First-principles data

| crystal | symmetry | functional | result |
|---|---|---|---|
| LiTaOsSn | F-43m | PET-OMat-S (machine-learned potential) | unit cell volume (Z = 4) 256.8 Å³ |
| BaAcScHfO6 | P21 | r²SCAN | cell volume 284.6 Å³; number of formula units Z 2; volume per atom 14.23 Å³ |
| Sc2SbS | C2/m | AM05 | volume of the conventional unit cell (8 atoms) 164.8 Å³ |
| Bi2NbVO8 | I-4m2 | LAK | unit cell volume (24 atoms) 371.1 Å³ |
| La2NiSiTe6 | P4/mmm | r²SCAN | unit cell volume (10 atoms) 288.0 Å³ |
| NbAl | Cm | BEEF-vdW | unit cell volume 203.0 Å³; number of atoms in the cell 12 |
| Hf2ZrSiO8 | Cm | PBE | volume of the unit cell (Z = 2) 312.8 Å³; volume per atom 13.03 Å³ |
| Ca6SnSiO2 | Fm-3m | SevenNet-l3i5 (machine-learned potential) | volume of the conventional unit cell 876.9 Å³; number of atoms in the cell 40 |
| KYAlTaO6 | P4mm | PBE | unit cell volume 120.2 Å³; number of atoms in the cell 10; volume per atom 12.02 Å³ |
| Na3BS3 | P-1 | PBE | cell volume (Z = 2) 297.2 Å³ |
| Co2Ni2AlSn | Pmc21 | PET-OMat-S (machine-learned potential) | conventional cell volume (Z = 2) 152.9 Å³ |
| Pu2SeF4 | R-3m | r²SCAN+U | unit-cell volume (hexagonal axes, 21 atoms) 335.6 Å³; volume per atom 15.98 Å³ |
| K2AuCuSe2 | C2/m | PBEsol | conventional cell volume 369.0 Å³; number of atoms in the cell 12 |
| silver(I) fluoride | Cmcm | r²SCAN | unit cell volume (Z = 4) 112.4 Å³ |
| BaCaZr2O6 | Amm2 | PBEsol | unit cell volume 286.5 Å³; number of formula units Z 2 |
| Fe2TaAl | P4/mmm | r²SCAN | unit cell volume 52.72 Å³; number of atoms in the cell 4 |
| BaCdPbO4 | I4mm | PBE | conventional cell volume (14 atoms) 235.3 Å³; volume per atom 16.81 Å³ |
| Li3Ge | Immm | LDA | unit-cell volume 112.4 Å³; number of atoms in the cell 8; volume per atom 14.06 Å³ |
| PbGd2S4 | I-42d | HSE06 | unit cell volume 625.0 Å³; number of atoms in the cell 28 |
| Mo3ReS5Se3 | P3m1 | optB88-vdW | unit cell volume (12 atoms) 233.7 Å³ |
| Sr3Ga2As4 | C2/c | r²SCAN+rVV10 | unit-cell volume (Z = 4) 960.1 Å³; volume per atom 26.67 Å³ |
| RbGaH4 | F-43m | SevenNet-l3i5+D3(BJ) (machine-learned potential) | unit cell volume 405.1 Å³; number of atoms in the cell 24 |
| Cs3RbCo2Br8 | P-3m1 | r²SCAN+U+rVV10 | cell volume (14 atoms) 546.8 Å³ |
| MoNb7N8 | Pmmm | vdW-DF-C09 | unit-cell volume (16 atoms) 168.8 Å³ |
| Ta2CrPd9 | P4/mmm | PBEsol | cell volume 177.8 Å³; number of formula units Z 1 |
| BaRaZrSnO6 | F-43m | MS0 | conventional cell volume (Z = 4) 588.3 Å³; volume per atom 14.71 Å³ |
| Ti2SiWC4 | P3m1 | MACE-MPA-0 (machine-learned potential) | cell volume (Z = 2) 198.1 Å³ |
| alpha-titanium(III) oxide | - | PBEsol | cell volume V (hexagonal axes) 306.0 Å³; number of formula units Z 6; volume per atom 10.20 Å³ |
| LiGaSSe | Cc | HSE06 | volume of the conventional unit cell (16 atoms) 346.7 Å³ |
| silver(I,III) oxide | P42/mmc | LDA | unit cell volume (4 atoms) 55.00 Å³ |
| CaCu2S2 | P-3m1 | r²SCAN | unit cell volume 85.30 Å³; number of atoms in the cell 5; volume per atom 17.06 Å³ |
| NbNiCuAl | I-4m2 | MACE-MPA-0 (machine-learned potential) | unit cell volume (8 atoms) 110.2 Å³ |